First-principles data

When the yttrium scandium nitride YSc4N5 (space group I4/m) is calculated with PET-MAD-S 1.6 (machine-learned potential), the atomic volume is 12.0 Å^3/atom.